Formula; Symmetry; System; Functional; Remark; Result
Bi1 Sb1 Sc2; P6_3/mmc; (0001) in-plane biaxial strain of +0.5%; HSE06; -; minimum optical phonon frequency ω_min at the Γ point (imaginary modes negative) 57.49 1/cm
marcasite-type RuAs2; -; calculated at 300 K; r²SCAN; -; "heat-carrier mean free path (median) 47 nm; v_median of heat-carrying phonons 2.6 km s⁻¹; τ_median of heat-conducting phonons 20 ps"
Mg3Y3AgSi2; P-62m; -; LDA; doubtful: it includes the strain energy of another functional's geometry; heat of formation -0.59 eV atom⁻¹
intermetallic BaSr2Al2Sn2; Immm; -; r²SCAN; -; "R(450 nm) 47 %; R(550 nm) 44 %; R(633 nm) 42 %; R(650 nm) 42 %"
Fe3NiAl4; P2/m; -; r²SCAN; -; atomic volume 12.3 A^3/atom
As2 O8 Si1 Sr1; C2/m; p-type carriers; r2SCAN with spin–orbit coupling; -; "S (600 K, doping 1e+18 cm⁻³) 750 μV/K; S (600 K, doping 1e+19 cm⁻³) 552 μV/K; S (600 K, doping 1e+20 cm⁻³) 354 μV/K; S (600 K, doping 1e+21 cm⁻³) 160 μV/K"
Ba2CaCrO6; Fm-3m; -; r²SCAN; -; atomic volume 13.8 A^3/atom
Ti2FeCoSb2 (titanium iron cobalt antimonide); P-4m2; neutral Fe vacancy (V_Fe), supercell of 24 atoms; r²SCAN; -; "density of states within about 0.4 eV of the Fermi energy 0.269 states/eV per atom; spin polarisation near the Fermi level -45.65 %; total spin moment ms of the cell 2 μ_B; maximum site-projected spin moment 1.854 μ_B"